Computed values

trigonal Fr2MgZnI6 (space group P-3m1) by OFR2 → V/N 39.3 Å3/atom
monoclinic Li3ZnGa (space group P2_1/m) by r²SCAN → V/N 14.9 Å3/atom
Sr3PdSi2 (space group P21/c) by r²SCAN → V/N 28.8 Å3/atom
tetragonal CuSc6N4 (space group I4/mmm) by r²SCAN → V/N 13.4 Å3/atom
ZnBeTe2 (space group P-4m2) by r²SCAN → V/N 25.6 Å3/atom
Ti2TeSe6 (space group C2/m) by r²SCAN+rVV10 → V/N 24.7 Å3/atom
orthorhombic Al8SiO14 (space group Pmc2_1) by r²SCAN → V/N 11.3 Å3/atom
monoclinic Ba12Pt2Ag5 (space group C2/m) by r²SCAN → V/N 45.4 Å3/atom